{"compound": "BaMgAgGe2", "space_group": "I-4m2", "method": "PET-OMAD-S (machine-learned potential)", "conventional cell volume [Å³]": 228.9, "number of atoms in the cell": 10}
{"compound": "cubic germanium monotelluride", "method": "PW91", "unit cell volume (8 atoms) [Å³]": 217.5}
{"compound": "cubic lanthanum hexaboride", "space_group": "Pm-3m, No. 221", "method": "DFT (r2SCAN)", "unit cell volume (Z = 1) [Å³]": 71.60, "volume per atom [Å³]": 10.23}
{"compound": "tetragonal Sn3Si", "space_group": "P-4m2, No. 115", "method": "DFT (r2SCAN)", "volume of the conventional unit cell [Å³]": 124.2, "number of atoms in the cell": 4}